Simulation summary

Pd2Ag3 [#166] by PET-OMat-S (machine-learned potential) → unit cell volume (hexagonal axes) 249.8 Å³, number of atoms in the cell 15